Simulation summary

## glassy As₇S₇₃Te₂₀
r2SCAN with HSE06's shift results
remark: a learned potential made the glass
real part of the refractive index at 1550 nm: 2.748

## amorphous Si29In20Te51
r2SCAN with HSE06's shift results
remark: a learned potential made the glass
real part of the refractive index at 1550 nm: 3.512

## glassy Sb₄₁Ge₂₆Te₃₃
r2SCAN with HSE06's shift results
remark: a learned potential made the glass
real part of the refractive index at 1550 nm: 5.610

## amorphous Ge34S36Te30
r2SCAN with HSE06's shift results
remark: a learned potential made the glass
real part of the refractive index at 1550 nm: 3.107

## amorphous As15Sb6S62Se17
r2SCAN with HSE06's shift results
remark: a learned potential made the glass
real part of the refractive index at 1550 nm: 2.470

## amorphous Ge23In18S59
r2SCAN with HSE06's shift results
remark: a learned potential made the glass
real part of the refractive index at 1550 nm: 2.571

## glassy Si₂₂Ag₂₀Te₅₈
r2SCAN with HSE06's shift results
remark: a learned potential made the glass
real part of the refractive index at 1550 nm: 4.099

## glassy Ge₄₁S₃₀Te₂₄Se₅
r2SCAN with HSE06's shift results
remark: a learned potential made the glass
real part of the refractive index at 1550 nm: 3.290

## glassy As₁₉Si₁₈Sb₅Se₅₈
r2SCAN with HSE06's shift results
remark: a learned potential made the glass
real part of the refractive index at 1550 nm: 2.459

## glassy Ge₃₅Te₃₆Se₂₉
r2SCAN with HSE06's shift results
remark: a learned potential made the glass
real part of the refractive index at 1550 nm: 3.490

## glassy Sb₄₅Ge₂₅Se₃₀
r2SCAN with HSE06's shift results
remark: a learned potential made the glass
real part of the refractive index at 1550 nm: 4.839

## glassy Ge₄₇Ag₁₇Te₃₁Se₅
r2SCAN with HSE06's shift results
remark: a learned potential made the glass
real part of the refractive index at 1550 nm: 5.039